Calculated properties

trirutile nickel tantalate; r2SCAN0; volume of the conventional unit cell 200.9 Å³; number of atoms in the cell 18; volume per atom 11.16 Å³